NbPO5 in C2221 | r²SCAN, harmonic | r2SCAN first phonon gap ω_top/ω_bottom (no gap = 1): 1.06 | zero-point energy (r2SCAN): 92.1 meV atom⁻¹ | r2SCAN vibrational entropy at 298 K: 93.8 J/(mol K)
tetragonal TiPd3Zn2 in P4/mmm, No. 123 | PBEsol+DMFT | electronic heat capacity coefficient: 11.628 mJ/(mol K²)
monoclinic Fe3Ni3B2 in P21, No. 4 | DFT (r2SCAN) | ΔE_hull: 66 meV atom⁻¹ | cohesive energy: 5.21 eV per atom | N(E_F): 0.56 per eV per atom | Sommerfeld parameter γ from the bare DOS at E_F: 10.56 mJ/(mol K²) | density: 7.88 g/cm3
FeCrO3 in R-3 | r²SCAN+U | S_vib at 50 K: 2.0 J/(mol K) | S_vib at 100 K: 12.0 J/(mol K) | S_vib at 200 K: 44.5 J/(mol K) | S_vib at 298 K: 76.5 J/(mol K) | S_vib at 600 K: 150.0 J/(mol K) | S_vib at 1000 K: 210.5 J/(mol K)
L12 Cu3Ag | DFT (r2SCAN) | S_vib at 50 K: 14.4 J/(mol K) | S_vib at 100 K: 49.6 J/(mol K) | S_vib at 200 K: 106.0 J/(mol K) | S_vib at 298 K: 143.2 J/(mol K) | S_vib at 600 K: 211.2 J/(mol K) | S_vib at 1000 K: 262.0 J/(mol K)
triclinic Ag5Zn2In2 in P-1, No. 2 | DFT (r2SCAN) | ΔE_hull: 81 meV atom⁻¹ | cohesive energy: 2.43 eV per atom | N(E_F): 0.25 per eV per atom | Sommerfeld parameter γ from the bare DOS at E_F: 5.22 mJ/(mol K²) | density: 9.27 g/cm3
hexagonal IrCo5 in P-62m, No. 189, +3.6% shear, axes [1-100] and [0001] | PBEsol+DMFT | electronic heat capacity coefficient: 68.10 mJ/(mol K²)
Ag2Ga:Pb (1 Pb_Ga per 9 Ga sites) | DFT (r2SCAN) | reaction volume change ΔV/V_0 (elements → compound): -5.81 % | Δ_fH: 0.0172 eV/atom | E(compound) − E(competing phases): 0.027 eV/atom
rhombohedral La8Ge3Te4S in R-3m, No. 166 | r²SCAN+rVV10 | ΔE_hull: 2 meV atom⁻¹ | cohesive energy: 5.38 eV per atom | N(E_F): 0.32 per eV per atom | Sommerfeld parameter γ from the bare DOS at E_F: 12.2 mJ/(mol K²) | density: 6.13 g/cm3 | formation energy with SOC: -1.681 eV per atom
tetragonal Mn4Pd5Pt4 in I4/m, No. 87 | DFT (r2SCAN) | ΔE_hull: 29 meV atom⁻¹ | cohesive energy: 4.79 eV per atom | N(E_F): 0.59 per eV per atom | Sommerfeld parameter γ from the bare DOS at E_F: 18.2 mJ/(mol K²) | density: 13.16 g/cm3 | formation energy with SOC: -0.454 eV per atom
Pr4Ni7In8 in Cmmm | DFT (r2SCAN) | ΔE_hull: 2 meV atom⁻¹ | N(E_F): 0.51 per eV per atom | Sommerfeld parameter γ from the bare DOS at E_F: 22.6 mJ/(mol K²) | density: 8.20 g/cm3
monoclinic Y2GaSn in P21/m, No. 11 | DFT (r2SCAN) | ΔE_hull: 8 meV atom⁻¹ | cohesive energy: 4.41 eV per atom | N(E_F): 0.65 per eV per atom | Sommerfeld parameter γ from the bare DOS at E_F: 6.08 mJ/(mol K²) | density: 5.92 g/cm3 | formation energy with SOC: -0.831 eV per atom